Simulation summary

## Y2Ni3Si6 (P-3m1, trigonal)
r2SCAN meta-GGA results
magnetic moment: 0.00 μB per atom

## CsCrP2Se4S3 (C2, monoclinic)
r2SCAN+rVV10 results
magnetic moment: 0.00 μB per atom

## Mg4Ni3Pd (R-3m, rhombohedral)
r2SCAN meta-GGA results
magnetic moment: 0.09 μB per atom

## MoMnC (Pmn21, orthorhombic)
r2SCAN meta-GGA results
magnetic moment: 0.00 μB per atom